crystal; space group; method; highest polar longitudinal optical phonon frequency [cm⁻¹]; measured
Sr2ScMoO6; P21/c; r²SCAN+U and HSE06; 770; -
danburite (CaSi₂B₂O₈); -; r2SCAN meta-GGA; 1214; -
WZn₂MgN₄; I4̄2m; r2SCAN meta-GGA; 839; -
Ba3Hf2O7; I4/mmm; r2SCAN meta-GGA; 685; -
silver tricyanomethanide; Ima2; r²SCAN and r²SCAN+rVV10; 2299; -
Ag2Ga2SeS3; C2; r2SCAN meta-GGA; 381; -
Ga4SnSb2Te; I-42m; r²SCAN and r²SCAN+rVV10; 244; -
Sb₂TeSe₂; R3̄m; r²SCAN and r²SCAN+rVV10; 185; -
BaMg₂P₂O₈; R3̄; r2SCAN meta-GGA; 1172; -
WMoTe3Se; P3m1; r²SCAN and r²SCAN+rVV10; 296; -
titanium dioxide(B); -; r2SCAN meta-GGA; 1032; -
calcium ferrite-type CaAl2O4; Pnma; r2SCAN meta-GGA; 812; -
FeMg₃Si₂O₈; Pmc2₁; r²SCAN+U and HSE06; 1068; -
VAg₃S₄; Pmn2₁; r2SCAN meta-GGA; 485; -
sodium manganese pyrophosphate; P1̄; r²SCAN+U and HSE06; 1245; -
TaTiLaO₆; Pna2₁; r2SCAN meta-GGA; 853; -
NaOsO3; Pnma; r²SCAN and HSE06; 829; -
MgIn2O4; P4122; r2SCAN meta-GGA; 668; -
MgTiO₄B; P2₁/c; r²SCAN+U and HSE06; 1468; -
IrPdBaO₆; P312; r²SCAN and HSE06; 671; -
FeCuP₂O₇; P1; PBEsol+U; 1186; -
VNiO₃; P1̄; r²SCAN+U and HSE06; 835; -
CsCl-type potassium fluoride; -; r2SCAN meta-GGA; 323; KF (cubic, Fm-3m): zone-centre LO phonon 326 cm⁻¹
TaBa₂Li₃N₄; C2/c; r2SCAN meta-GGA; 839; -